Y2FeSi2 (space group C2/m) by r2SCAN => modulus of rigidity 67.5 GPa, Young's modulus 163 GPa, Poisson ratio 0.21, ρ 4.95 g/cm3, K 92.2 GPa, universal anisotropic index 0.16
C₈H₇KS₂ (space group P2₁/c) by r2SCAN+rVV10 => ρ 1.52 g/cm3
magnesium nickel arsenide MgNi₃As₂ (space group C2/m) by r2SCAN => optical dielectric constant (real part, 633 nm) -1.8, Im(ε) at 633 nm 17
1T-tantalum disulfide by r2SCAN+rVV10 => optical absorption per unit volume of a small spherical particle in water between 400 and 700 nm 26 μm²/μm³, optical absorption per unit volume of a small spherical particle in water between 700 and 1350 nm 7.6 μm²/μm³
Y-Pt-Ga compound YPt₂Ga (space group P6₃/mmc) by PBEsol => bulk modulus K 146 GPa
titanium(III) oxide (space group Immm), temperature: 300 by Boltzmann equation in the hybrid HSE06 => mode-averaged relative phonon linewidth ⟨Γ/ω⟩ (HSE06 + BTE, 300 K) 1.77 %, ratio of coherences' conductivity κ_C to total lattice thermal conductivity at 300 K (Boltzmann equation, HSE06) 1.49 %
Th(AsO₄)Br (space group C2/m) by r2SCAN => heat of formation -2.43 eV per atom
La₃(BO₃)S₃ (space group P1̄), electron transport by HSE06 + spin-orbit coupling => absolute Seebeck coefficient S(T = 300 K) at doping level N = 1e+18 cm⁻³ -487 μV K⁻¹, absolute Seebeck coefficient S(T = 300 K) at doping level N = 1e+19 cm⁻³ -290 μV K⁻¹, absolute Seebeck coefficient S(T = 300 K) at doping level N = 1e+20 cm⁻³ -101 μV K⁻¹